{"formula": "Ba1 O4 Ti2", "sg": "P2/c, monoclinic", "xc": "r²SCAN+U", "magnetic moment [μB per formula unit]": 0.00}
{"formula": "B1 Br10 Rb3 Zr1", "sg": "R3m, rhombohedral", "xc": "DFT (r2SCAN)", "total spin moment per formula unit [μB]": 0.00}
{"formula": "TaRuNiCo", "sg": "Pmmm", "xc": "DFT (PBEsol)", "magnetic moment per formula unit [μB]": 0.83}
{"formula": "Mg2FeBr6", "sg": "Fm-3m", "xc": "DFT (r2SCAN)", "remark": "another spin order may be lower", "net magnetic moment per formula unit [μB]": 4.23}
{"formula": "Zr6In2C", "sg": "P4/mmm", "xc": "DFT (r2SCAN)", "net magnetic moment [μB/formula unit]": 0.00}
{"formula": "titanium(II) fluoride", "sg": "P4_2/mnm, tetragonal", "xc": "DFT (r2SCAN)", "magnetic moment [μB/formula unit]": 0.00}
{"formula": "Cs2 Ge1 P2", "sg": "Ibam, orthorhombic", "xc": "r²SCAN+rVV10", "total magnetic moment [μB per formula unit]": 0.00}
{"formula": "Ba2 Bi1 Ir1 O6", "sg": "P-1, triclinic", "xc": "DFT-LDA", "remark": "other calculations of this phase find no net moment", "total magnetic moment per formula unit [μB]": 1.86}
{"formula": "Al2 Mn1 Ti1", "sg": "Cmcm, orthorhombic", "xc": "DFT (r2SCAN)", "total magnetic moment [μB/formula unit]": 2.61}
{"formula": "Cu4 Ni2 Sn5", "sg": "C2/c, monoclinic", "xc": "DFT (r2SCAN)", "magnetic moment [μB/formula unit]": 0.00}
{"formula": "Nb3Cu2", "sg": "I4/mmm", "xc": "DFT (PBEsol)", "net moment [μB/formula unit]": 0.00}
{"formula": "As4 Ca1 Gd2 Th1", "sg": "P2/m, monoclinic", "xc": "r²SCAN+rVV10", "remark": "the magnetic order is undecided", "magnetic moment [μB per formula unit]": 13.99}
{"formula": "Mg5CdO6", "sg": "C2/m", "xc": "DFT (r2SCAN)", "magnetic moment per formula unit [μB]": 0.00}
{"formula": "Cs2 Mn6 O13", "sg": "C2/m, monoclinic", "xc": "DFT (r2SCAN)", "remark": "another spin order may be lower", "net moment [μB per formula unit]": 18.00}
{"formula": "Ba2 Mn1 O6 V1", "sg": "I4/mmm, tetragonal", "xc": "r²SCAN+U", "magnetic moment [μB per formula unit]": 0.00}
{"formula": "Ra4SnAs4", "sg": "P42/nmc", "xc": "r²SCAN+rVV10", "net moment [μB/formula unit]": 0.00}
{"formula": "Ir1 Ni3", "sg": "Imm2, orthorhombic", "xc": "HSE12s", "remark": "doubtful: the cells may be in different spin or electronic states, so their differences needn't come from the stated change", "net magnetic moment [μB/formula unit]": 2.65}
{"formula": "calcite-type FeBO3", "sg": "R-3c", "xc": "DFT (PBEsol)", "magnetic moment [μB per formula unit]": 0.00}
{"formula": "Cs2 Fe1 O4 Sc1", "sg": "Pc, monoclinic", "xc": "r²SCAN+U", "magnetic moment [μB per formula unit]": 0.00}
{"formula": "Al4 Cs2 Ni1 Si2", "sg": "P-3m1, trigonal", "xc": "r²SCAN+rVV10", "net magnetic moment [μB/formula unit]": 0.00}
{"formula": "F6 Hg1 Ni1", "sg": "R-3, rhombohedral", "xc": "r²SCAN+U", "net moment [μB/formula unit]": 0.00}
{"formula": "gallium sesquioxide", "sg": "Ia-3, cubic", "xc": "hybrid DFT (HSE06)", "net moment [μB/formula unit]": 0.00}
{"formula": "Cr1 Li1 Mn2 O6", "sg": "R3, rhombohedral", "xc": "r²SCAN+U", "net moment [μB/formula unit]": 9.0}
{"formula": "Cu1 Li2 O8 W2", "sg": "P-1, triclinic", "xc": "DFT (r2SCAN)", "net moment per formula unit [μB]": 0.00}
{"formula": "CsSnBr3", "sg": "P21/c", "xc": "r²SCAN+rVV10", "magnetic moment [μB per formula unit]": 0.00}
{"formula": "Ge2 Li2 S5", "sg": "Imm2, orthorhombic", "xc": "r²SCAN+rVV10", "total spin moment [μB/formula unit]": 0.00}
{"formula": "Sn2GeAs4", "sg": "R-3", "xc": "r²SCAN+rVV10", "total spin moment per formula unit [μB]": 0.00}
{"formula": "Ag2 Ge1 Mg1 Te4", "sg": "I-4, tetragonal", "xc": "r²SCAN+rVV10", "total magnetic moment [μB/formula unit]": 0.00}
{"formula": "Br2 Fe1 H4 O2", "sg": "C2/m, monoclinic", "xc": "AM05+U+SOC", "remark": "other calculations of this phase find no net moment", "magnetic moment [μB per formula unit]": 4.00}
{"formula": "In3 Mn3 O14 V2", "sg": "P31m, trigonal", "xc": "PBE+U", "remark": "another spin order may be lower", "magnetic moment [μB per formula unit]": 11.99}
{"formula": "Al4 As2 Ge1 I2", "sg": "C222_1, orthorhombic", "xc": "HSE06+D3", "total magnetic moment [μB/formula unit]": 0.00}
{"formula": "InGa2AsP2", "sg": "Cm", "xc": "r²SCAN+rVV10", "total spin moment per formula unit [μB]": 0.00}